MnNi2CuN in P4/mmm, No. 123 / r2SCAN / electrons per atom (filled shells, Mn 3d): 5.5 / band centre from the Fermi level (filled shells, Mn 3d): -3.17 eV / electrons per atom (filled shells, Ni 3d): 8.8 / band centre from the Fermi level (filled shells, Ni 3d): -1.89 eV / electrons per atom (filled shells, Cu 3d): 9.8 / band centre from the Fermi level (filled shells, Cu 3d): -2.73 eV
KTlIn2Br4 in P2/m / r2SCAN+rVV10 / energy above hull: 50 meV/atom / cohesive energy: 2.87 eV/atom / density: 4.64 g/cm³ / formation energy with spin-orbit coupling: -1.028 eV/atom
C15 CaPd2 / r2SCAN / formation energy: -0.72 eV/atom
Ag2BeGeO4 in I-4, No. 82 / r2SCAN / electron Frohlich coupling: 1.34 / electron polaron binding: 70 meV / electron polaron mass: 0.42 m_e / hole Frohlich coupling: 5.19 / hole polaron binding: 280 meV / mean longitudinal polar phonon: 51 meV
NaPaN2 in R-3m, No. 166 / r2SCAN / energy above hull: 0.0 meV/atom / cohesive energy: 5.69 eV/atom / density: 7.53 g/cm³ / formation energy with spin-orbit coupling: -1.458 eV/atom
NaLaSe2 in R-3m, No. 166, at 300 K / r2SCAN+rVV10 / lattice thermal conductivity within one 100 nm grain (a): 3.5 W/(m K) / lattice thermal conductivity within one 100 nm grain (b): 3.5 W/(m K) / lattice thermal conductivity within one 100 nm grain (c): 1.2 W/(m K)
Y8Te in P-62m / r2SCAN / largest spin moment within a sphere: 0.23 μB / mean spin splitting in the top 1 eV of filled states: 0.004 eV / mean spin splitting in the bottom 1 eV of empty states: 0.007 eV / largest spin polarisation of a current: 0.0 % / best other order less best altermagnet: 6.8 meV per magnetic atom
zircon-type HfSiO4, Si_Hf-Ti_Hf associate / HSE06 (remark: Si_Hf–Ti_Hf(-4) may not be converged) / binding energy (positive if they attract) (Si_Hf(-2) + Ti_Hf(-2) → Si_Hf–Ti_Hf(-4)): -0.54 eV
monoclinic TaS3 in P21/m, No. 11 / r2SCAN+rVV10 / daylight through a 10 nm film: 49 % / width of hyperbolic range: 0.61 eV / mean interband ε2 from 800 to 2500 nm: 2.7
GeH3F2NOS in P-1, No. 2, at 0.5 GPa / HISS+SOC / calculated smallest direct gap: 7.819 eV
MnSb2O6 in P-31m, No. 162 / r2SCAN+U / gap slope with pressure: -30.2 meV/GPa / calculated gap slope with log volume: 3.54 eV / calculated least direct gap slope with log volume: 3.54 eV / log moment slope with log volume: 0.04 / hydrostatic bulk modulus: 117 GPa
RbNa2BO3 in Pmmn / r2SCAN / elastic constant (C11): 147 GPa / elastic constant (C12): 29.7 GPa / elastic constant (C13): 8.1 GPa / elastic constant (C22): 87.5 GPa / elastic constant (C23): 36.0 GPa / elastic constant (C33): 110 GPa
Ce2P3N7 in C2/c / HSE06 / calculated least direct gap: 3.20 eV
V2Si4O11 in P-1, No. 2 / r2SCAN+U / nearest neighbours (Si–O): 1.58 Å / nearest neighbours (V–O): 1.82 Å
Sr2Pb in Fm-3m, No. 225 / DD-RSH-CAM / calculated band gap: 0.77 eV
Sc3Co4Pd2In2Sn(110) surface in Immm, No. 71 / r2SCAN / work function: 3.96 eV
CsMg2GaSe4 in I-42m, No. 121 / HSE06 / lowest optical phonon at the zone centre (negative if imaginary): 47.41 cm⁻¹
LuZr2TaPbC3 in R-3m, No. 166 / r2SCAN / shear modulus: 103 GPa / Young's modulus: 254 GPa
Sc3HfPt4 in Pmmm / r2SCAN / mean Bader charge (Sc): 1.68 e / mean Bader charge (Hf): 1.86 e / mean Bader charge (Pt): -1.73 e
CsTaF3 in Pm-3m, No. 221 / HSE06 (remark: doubtful: a missing or small moment may come from starting with too little spin, or none) / density of states within about 0.4 eV of the Fermi level: 0.767 states/eV per atom
Ca2CrAl3 in P63/mmc, No. 194 / r2SCAN / formation energy: -0.27 eV/atom
U2Ru3Be in R-3m, No. 166 / r2SCAN / quadrupole coupling size (Be): 0.483 MHz / highest NQR line (Be): 0.241 MHz
CrNiRuRh in Pmmm, No. 47 / r2SCAN / states at the Fermi level: 0.84 per eV per atom
MgTiPd2 in Fm-3m / r2SCAN (remark: metallic, and in good metals electrons carry most of the heat) / bulk over shear modulus: 3.27 / longitudinal sound speed: 5.09 km/s / transverse sound speed: 2.37 km/s / mean sound speed: 2.67 km/s / Debye temperature: 318 K / minimum lattice thermal conductivity: 0.88 W/(m K)